Computed values

formula	space group	case	functional	remark	result	measured
BaZrCo2	P4/mmm	-	DFT (r2SCAN)	-	D_calc 6.874 g cm⁻³; mean nearest-neighbor separation 2.864 angstrom; unit cell dimension a 3.361 angstrom; lattice constant c 7.409 angstrom; average Ba-site bond length (14 nearest neighbors) 3.403 angstrom	-
GaMo₂B₂	Cmmm	-	DFT (r2SCAN)	-	D_calc 8.50 g cm⁻³; formation energy ΔEcp relative to the most competing phases 113 meV atom⁻¹; cohesive energy Ec 5.61 eV atom⁻¹; electronic DOS g(EF) 0.44 per eV per atom	-
Bi₄AgLi₃Se₈	R-3m	-	r²SCAN+rVV10	-	D_calc 6.86 g cm⁻³; formation energy ΔEcp relative to the most competing phases 4 meV atom⁻¹; cohesive energy Ec 3.18 eV atom⁻¹	-
Lu₂NaCsTe₄	P6₃/mmc	-	r²SCAN+rVV10	-	D_calc 6.28 g cm⁻³; formation energy ΔEcp relative to the most competing phases 2 meV atom⁻¹; cohesive energy Ec 4.17 eV atom⁻¹	-
Al₇GaBa₂	P-4m2	-	DFT (r2SCAN)	-	D_calc 3.76 g cm⁻³	-
Sn₂Se₇	P-31m	no spin	r²SCAN+rVV10	-	D_calc 5.68 g cm⁻³; cohesive energy Ec 3.10 eV atom⁻¹	-
amorphous Ta94Hf6 oxide	-	-	r²SCAN+rVV10	a learned potential made the glass	material density 7.55 g cm⁻³	-
Cu₂As₂SeS	Pmc2₁	1 + 1 superlattice	DFT (r2SCAN)	-	D_calc 5.286 g cm⁻³; mean nearest-neighbor separation 2.310 angstrom; unit cell dimension a 3.846 angstrom; lattice parameter b 5.498 angstrom; lattice constant c 11.53 angstrom; average distance between S and its 4 nearest neighbours 2.273 angstrom	-
Be₃Cr₃C	Fd-3m	-	DFT (r2SCAN)	-	D_calc 4.86 g cm⁻³; formation energy ΔEcp relative to the most competing phases 79 meV atom⁻¹; cohesive energy Ec 4.31 eV atom⁻¹; electronic DOS g(EF) 0.29 per eV per atom	-
a-Ti₀.₅₃Ta₀.₃Nb₀.₁₁Si₀.₀₆O₂.₂₀₅	-	-	r²SCAN+rVV10	a learned potential made the glass	material density 5.33 g cm⁻³	-
2H-CuGaO2	P63/mmc	-	r²SCAN+U	-	D_calc 6.28 g cm⁻³; formation energy ΔEcp relative to the most competing phases -27 meV atom⁻¹	CuGaO2 (R-3m): density = 6.034 g/cm³ (X-ray)
clinocervantite (antimony dioxide)	-	-	DFT (r2SCAN)	-	D_calc 6.61 g cm⁻³; formation energy ΔEcp relative to the most competing phases -85 meV atom⁻¹; cohesive energy Ec 4.24 eV atom⁻¹	SbO2 (cervantite, Pna21): density = 6.64 g/cm³; SbO2 (phase not stated): cohesive energy = 4.1853 eV per atom (0 K)
amorphous In68Ge19Zn13 oxide	-	-	r²SCAN+rVV10	a learned potential made the glass	material density 6.34 g cm⁻³	-
AlSrSiN₃	Cc	-	r²SCAN+rVV10	-	D_calc 4.21 g cm⁻³; formation energy ΔEcp relative to the most competing phases 1 meV atom⁻¹; cohesive energy Ec 5.68 eV atom⁻¹	AlSrSiN3 (orthorhombic, Cmc21): density = 4.145 g/cm³ (calculated from X-ray cell)
C12H32N2Se9	C2	-	rVV10	-	D_calc 2.166 g cm⁻³; mean nearest-neighbor separation 1.246 angstrom; unit cell dimension a 13.73 angstrom; lattice parameter b 8.104 angstrom; lattice constant c 13.07 angstrom; conventional-cell β 105.3 degrees	-
In₃CuP₂S₂	P-4m2	-	r²SCAN+rVV10	-	D_calc 4.78 g cm⁻³; formation energy ΔEcp relative to the most competing phases 15 meV atom⁻¹; cohesive energy Ec 3.64 eV atom⁻¹	-
AlGa₄InRu₂	Pnnm	-	DFT (r2SCAN)	-	D_calc 7.12 g cm⁻³; formation energy ΔEcp relative to the most competing phases 79 meV atom⁻¹; cohesive energy Ec 4.09 eV atom⁻¹	-
FeTcTh₂	Amm2	-	DFT (r2SCAN)	-	D_calc 11.11 g cm⁻³; formation energy ΔEcp relative to the most competing phases 174 meV atom⁻¹; cohesive energy Ec 5.67 eV atom⁻¹; electronic DOS g(EF) 0.79 per eV per atom	-
ZrY₃N₄	Cmmm	-	DFT (r2SCAN)	-	D_calc 6.21 g cm⁻³; formation energy ΔEcp relative to the most competing phases 6 meV atom⁻¹; cohesive energy Ec 6.62 eV atom⁻¹; electronic DOS g(EF) 0.15 per eV per atom	-
L12 Mn₃Sb	-	-	DFT (r2SCAN)	-	D_calc 7.31 g cm⁻³; formation energy ΔEcp relative to the most competing phases 57 meV atom⁻¹; cohesive energy Ec 3.13 eV atom⁻¹; electronic DOS g(EF) 0.75 per eV per atom	-
TlCuZn10S12	P3	-	r²SCANh	-	D_calc 4.52 g cm⁻³	-
V₄FeS₈	P6₃/mmc	-	DFT (r2SCAN)	-	D_calc 3.97 g cm⁻³	-
Pd20Te7	R-3	-	DFT (r2SCAN)	-	D_calc 10.80 g cm⁻³; formation energy ΔEcp relative to the most competing phases 0 meV atom⁻¹; cohesive energy Ec 3.91 eV atom⁻¹; electronic DOS g(EF) 0.47 per eV per atom	-
Mn₄VTa	F-43m	-	DFT (r2SCAN)	-	D_calc 9.24 g cm⁻³; cohesive energy Ec 4.23 eV atom⁻¹; electronic DOS g(EF) 0.66 per eV per atom	-
In₂AgSc	P4/mmm	-	DFT (r2SCAN)	-	D_calc 7.56 g cm⁻³; formation energy ΔEcp relative to the most competing phases 29 meV atom⁻¹; cohesive energy Ec 3.28 eV atom⁻¹; electronic DOS g(EF) 0.56 per eV per atom	-
GaZn₂NaSe₄	I-4	-	r²SCAN+rVV10	-	D_calc 4.61 g cm⁻³; formation energy ΔEcp relative to the most competing phases 75 meV atom⁻¹; cohesive energy Ec 3.13 eV atom⁻¹	-
In₂B₄PSb₅	Cm	-	DFT (r2SCAN)	-	D_calc 5.785 g cm⁻³; mean nearest-neighbor separation 2.274 angstrom; unit cell dimension a 20.93 angstrom; lattice parameter b 3.898 angstrom; lattice constant c 6.787 angstrom; conventional-cell β 108.9 degrees	-
SnSiO4	Pbcn	-	DFT (r2SCAN)	-	D_calc 5.98 g cm⁻³; formation energy ΔEcp relative to the most competing phases 59 meV atom⁻¹; cohesive energy Ec 5.60 eV atom⁻¹	-
thallium indium sulfide-II	-	-	r²SCAN+rVV10	-	D_calc 6.69 g cm⁻³; formation energy ΔEcp relative to the most competing phases -27 meV atom⁻¹; cohesive energy Ec 3.50 eV atom⁻¹	-
Mo₂BiLu₃O₁₂	P2/c	-	r²SCAN+U	-	D_calc 8.40 g cm⁻³; formation energy ΔEcp relative to the most competing phases 37 meV atom⁻¹	-
Cd₄TlO₄	I4/m	-	DFT (PBEsol)	-	D_calc 8.60 g cm⁻³; formation energy ΔEcp relative to the most competing phases 134 meV atom⁻¹; electronic DOS g(EF) 0.21 per eV per atom	-
GeSi₂H₄	P2₁/c	-	DFT (r2SCAN)	-	D_calc 1.83 g cm⁻³; formation energy ΔEcp relative to the most competing phases 30 meV atom⁻¹; cohesive energy Ec 3.20 eV atom⁻¹	-